Crystal & Symmetry & System & Theory & Remark & Result & experiment \\
\hline
ZnBe3O4 & I-42m & - & r2SCAN & - & average volume per atom 7.9 Å³/atom & - \\
Cr$_{3}$Ge/diamond(111) interface & - & - & r2SCAN with HSE06 band edges & this method failed its lab check & Schottky barrier to the conduction band 3.82 eV; Schottky barrier to the valence band 1.48 eV & - \\
W$_{2}$B$_{3}$ & #44 & - & r2SCAN & - & lowest ω$_{opt}$(Γ) (< 0 if imaginary) 146.2 1/cm & - \\
Na2BeBr4 & Pnma & - & r2SCAN+rVV10 & - & electron effective mass m$_{n}$* (density of states) 0.35 m0; N$_{C}$ (300 K) 5.2e+18 cm^-3; energy offset of the second conduction band from the first 0.88 eV; effective mass (holes) 3.7 m0; DOS effective mass m*$_{DOS}$ (holes) 3.3 m0; N$_{v}$ at room temperature 1.5e+20 cm^-3 & - \\
Sc4Pt2In5 & P2/m & - & r2SCAN & - & optical absorption per unit volume of a small spherical particle in water between 400 and 700 nm 18 μm²/μm³; optical absorption per unit volume of a small spherical particle in water between 700 and 1350 nm 4.7 μm²/μm³ & - \\
LaAu$_{10}$Ag$_{2}$ & #2 & nickel replacing gold (site 5 of 6), substituted fraction x = 1/20 & r2SCAN & - & length of lattice vector a 5.551 Å; b lattice parameter 7.233 Å; c 7.220 Å; ΔV/V (per-atom volumes) -0.784 % & - \\
Sr$_{2}$Sc$_{2}$O$_{5}$ & #123 & - & SevenNet-l3i5+D3(BJ) (machine-learned potential) & - & ΔH$_{f}$ -3.24 eV/atom & - \\
Sr$_{2}$SiF$_{8}$ & #12 & ε_[001] = +3%, uniaxial & LDA & - & E(ε) − E(0) 4.482 meV per atom; uniaxial stress σ (positive in tension) 3.480 GPa & - \\
GdMgAg & #189 & - & r2SCAN & - & maximum local spin magnetic moment μ$_{spin}$ within a sphere 7.33 μ_B & - \\
Al(111) deposited on ZnSb(001), coincidence cell 2 & - & - & r2SCAN+rVV10 & - & minimum distance across the interface d$_{min}$ 2.58 Å; interfacial dipole -0.282 eV & - \\
rhombohedral germanium telluride & - & titanium replacing germanium, at the chemical potential limit most favorable to the defect & r2SCAN+rVV10 with HSE06 band edges & - & defect formation energy of the +2 charge state for E$_{F}$ at the valence band edge 1.05 eV; defect formation energy of the +1 charge state for E$_{F}$ at the valence band edge 1.11 eV; defect formation energy of the 0 charge state for E$_{F}$ at the valence band edge 1.43 eV; defect formation energy of the -3 charge state for E$_{F}$ at the valence band edge 4.25 eV; defect formation energy of the -4 charge state for E$_{F}$ at the valence band edge 5.18 eV & - \\
TiP$_{2}$O$_{7}$ (titanium pyrophosphate) & #4 & - & r2SCAN+U & - & calculated band-gap energy 3.43 eV & - \\
dolomite CaMgC$_{2}$O$_{6}$ & #148 & +1.6% strain along the [11$\bar{2}$0] axis, no transverse cell relaxation & r2SCAN & - & lowest ω$_{opt}$(Γ) (< 0 if imaginary) 151.2 1/cm; orientationally averaged electronic relative permittivity ε$_{r}$,∞ 2.646; polarization-averaged long-wavelength refractive index 1.627 & unstrained CaMgC2O6 (dolomite, R-3): refractive index 1.622 (single crystal, at 589 nm, mean of principal indices) \\
Nb$_{8}$C$_{3}$N$_{2}$ & #12 & - & r2SCAN & - & worst-axis ρ$_{0λ}$ 21.5 ×10⁻¹⁶ Ω m² & - \\
LiScZrCoCu2Al3 & Pm & - & PET-OMat-S (machine-learned potential) & - & polycrystalline shear modulus in the Voigt-Reuss-Hill approximation 34.90 GPa; aggregate Young's modulus Y (VRH) 93.08 GPa; ν$_{H}$ 0.334; longitudinal wave velocity of the polycrystalline aggregate 5.425 km/s; isotropic aggregate V$_{S}$ 2.711 km/s; elastic Debye temperature θ$_{D}$ 359.8 K & - \\
Ba$_{2}$LaIn$_{3}$ & #65 & - & r2SCAN & - & ε$_{1}$ at 633 nm -8.4; imaginary part of the dielectric constant at a wavelength of 633 nm 20 & - \\